Simulation summary

According to derived from HSE06, and from the study of a defect (r²SCAN, against HSE06's band edges, with one trapped carrier's self-interaction removed), Ge on As's site in KAlAs2S5 (P1) has a depth of the dopant acceptor level from the nearest band edge of 1.24 eV. At the GFN1-xTB (tight binding) level, Al3P2As (P3m1) (under 1 GPa pressure) shows a cell volume per atom of 21.2 Å3/atom. At the r2SCAN level, the (11-20) surface of Mg3RuPd2Sn3 (P-62m) (ending in 2 Sn over RuPd2 and, on the other side, ending in Sn over 2 Mg) shows a mean E_surf of 1.07 J/m² and an average of the principal surface stresses (mean of both faces, tension positive) of 1.6 N/m. At the DD-RSH-CAM level, interstitial Sn in SrSn(PO4)2 (C2/c) (remark: further charges may be stable) shows a transition level ε(+4/+2) measured from the VBM of 2.45 eV, a transition level ε(+4/+2) measured down from the CBM of 5.93 eV, a transition level ε(+2/0) measured from the VBM of 5.44 eV and a transition level ε(+2/0) measured down from the CBM of 2.95 eV. According to r2SCAN, Ni2AlSi2 (P-3m1) has a lowest zone-center optical phonon frequency (negative if imaginary) of 101.6 cm^-1. At the r2SCAN level, TbRhGe2 (Immm) shows an interband imaginary permittivity ε″ at 3 eV of 12 and an interband imaginary permittivity ε″ at 5 eV of 10. According to r2SCAN, AcZn2PN4 (I-42m) has a lowest zone-center optical phonon frequency (negative if imaginary) of 146.7 cm^-1, an average ε∞ of 6.116, a polarization-averaged long-wavelength refractive index of 2.473 and a birefringence Δn (ne − no) of -0.102. At the r²SCAN+rVV10 level, SrSb3Se6 (P21/m) shows a shear modulus μ of 14.1 GPa, a modulus of elasticity of 37.1 GPa, a transverse contraction ratio of 0.31, a ρ_calc of 5.49 g/cm³, an inverse volume compressibility of 32.1 GPa and a universal elastic anisotropy index of 2.1. At the r²SCAN+rVV10 with HSE06 band edges level, a La dopant on a Sr site in Sr3SiO (Pnma) (4c site (0.01, 0.25, 0.06), most favorable growth conditions for this defect) shows a formation energy at the VBM for charge state +1 of -0.34 eV and a formation energy at the VBM for charge state 0 of 0.35 eV. At the r²SCAN with HSE06 band edges level, an As vacancy in beta-LiAsSe2 (Δμ at the growth limit of lowest defect ΔHf) shows a formation energy at the VBM for charge state +3 of 0.97 eV, a formation energy at the VBM for charge state +2 of 0.30 eV, a formation energy at the VBM for charge state +1 of 0.29 eV, a formation energy at the VBM for charge state 0 of 1.09 eV, a formation energy at the VBM for charge state -1 of 1.47 eV and a formation energy at the VBM for charge state -2 of 2.95 eV. According to r2SCAN, KBa2LaF8 (I-4m2) has a 4f orbital population per La atom (occupied states) of 0.2, a La 4f-band center vs. VBM (occupied states) of -0.65 eV, a 2p orbital population per F atom (occupied states) of 5.7 and a F 2p-band center vs. VBM (occupied states) of -0.74 eV. According to r2SCAN, the (110) surface of B2 MnZn (Pm-3m) (ending in MnZn over MnZn) has a perpendicular relaxation of the outermost manganese atoms away from the slab's central plane of -0.03 Å and a perpendicular relaxation of the outermost zinc atoms away from the slab's central plane of 0.16 Å. At the r²SCAN+rVV10 level, coulsonite (FeV2O4) shows a shear modulus (isotropic average) of 65.8 GPa, an isotropic Young's modulus of 179 GPa, a Poisson's ratio (polycrystalline average) of 0.356, a C11 of 288 GPa, a C12 of 167 GPa and a C13 of 167 GPa. At the HSE06 level, CaPtPb2O6 (Cmmm) (+3% uniaxial strain along [100]) shows a lowest zone-center optical phonon frequency (negative if imaginary) of 62.26 cm^-1. At the HSE06+SOC level, holes in distorted-rutile niobium(IV) oxide (I41/a) (remark: The holes are so heavy that they may hop rather than move in bands, which the calculation assumes) shows a thermoelectric power (TEP) at 600 K with doping of 1e+18 per cubic centimetre of 835 μV K⁻¹, a thermoelectric power (TEP) at 600 K with doping of 1e+19 per cubic centimetre of 636 μV K⁻¹, a thermoelectric power (TEP) at 600 K with doping of 1e+20 per cubic centimetre of 439 μV K⁻¹ and a thermoelectric power (TEP) at 600 K with doping of 1e+21 per cubic centimetre of 248 μV K⁻¹. According to r²SCAN with HSE06 band edges, an As vacancy in TaRuAs (F-43m) has a transition level ε(-2/-3) measured from the VBM of 1.16 eV and a transition level ε(-2/-3) measured down from the CBM of 0.17 eV. According to r2SCAN, CaSc2Ga6 (Immm) has a N_3d(EF) of Ca in states/(eV·Ca atom) of 0.19, a N_3d(EF) of Sc in states/(eV·Sc atom) of 0.52, a N_4s(EF) of Ga in states/(eV·Ga atom) of 0.018 and a N_4p(EF) of Ga in states/(eV·Ga atom) of 0.11. At the r²SCAN+rVV10 shifted to the HSE06 gap level, EuI2 (Pnma) shows a refractive index at 589 nm for light polarized along a of 2.00, a real part of the refractive index for E ∥ b at 589 nm of 2.00 and an index of refraction for c-polarized light (589 nm) of 2.02. According to r2SCAN, Ba2Pd4In3Sb (P-4m2) has a magnitude of the Sb quadrupole coupling constant of 189 MHz and a highest zero-field quadrupole resonance frequency of the Sb nuclei of 56.7 MHz. According to r2SCAN, Ca3Pt8Au (R3m) has a CIELAB lightness L* of 80, a CIELAB a* of 1, a CIELAB b* (+ yellow, − blue) of 3 and a CIELAB chroma C* of 3. At the LDA level, Hg5ZnS2Te4 (P3m1) (remark: doubtful: it includes the strain energy of another functional's geometry) shows a ΔHf of -0.21 eV/atom. At the r2SCAN level, the (001) surface plane of potassium tetraoxorhenate(VII) (I41/a) (2 O termination above KRe) shows a specific surface energy of 0.21 J/m². According to r2SCAN, Ba3YRu2O9 (P-3m1) has a molecular-field ordering temperature of 141 K and a Weiss temperature of 140 K. At the r2SCAN level, WC-type niobium mononitride (+3% shear, axes [11-20] and [1-100]) shows a lowest zone-center optical phonon frequency (negative if imaginary) of 516.2 cm^-1. According to r²SCAN+U, Ga2UCl6 (P21/c) has an effective density of states in the valence band at 300 K of 5.5e+20 per cm³, an E(VB) − E(VB−1) in the spin channel of the valence-band maximum of 0.00 eV and an energy spacing ΔE between the α- and β-spin valence-band tops of 0.36 eV. According to r2SCAN, PdGeF6 (R-3) has a bulk modulus B of 36 GPa. According to HSE06, Cl on O's site in amorphous ZrO2 (mean over sites) (remark: this method failed its lab check; a learned potential made the glass; the carrier often lies away from the defect) has a transition level ε(+1/0) measured from the VBM of 4.48 eV, a transition level ε(+1/0) measured down from the CBM of 0.73 eV, a transition level ε(0/-1) measured from the VBM of 4.52 eV, a transition level ε(0/-1) measured down from the CBM of 0.69 eV, a transition level ε(+1/-1) measured from the VBM of 4.50 eV and a transition level ε(+1/-1) measured down from the CBM of 0.71 eV. According to r²SCAN+D3(BJ), Li8SnGeO8 (Amm2) (remark: doubtful: it includes the strain energy of another functional's geometry) has a Li4GeO4–Li4SnO4 mixing energy (Cmcm endmembers as reference) of 3.920 meV atom⁻¹. At the PET-MAD-S 1.6 (machine-learned potential) level, In5N2As2Sb (R3m) shows a bulk modulus B of 67 GPa. At the r2SCAN level, Sc4PSe3 (I4/mmm) shows a shear modulus μ of 55.0 GPa, a modulus of elasticity of 137 GPa, a transverse contraction ratio of 0.25, a ρ_calc of 4.65 g/cm³, an inverse volume compressibility of 89.2 GPa and a universal elastic anisotropy index of 0.77. At the PBEsol level, ZnO2 (Pa-3) (-0.5% biaxial strain in the (110) plane) shows a cell volume per atom of 9.6 Å3/atom. At the r2SCAN level, the (101) surface plane of HfCoGe (Pnma) (Ge termination above 2 Hf) shows a workfunction of 3.74 eV.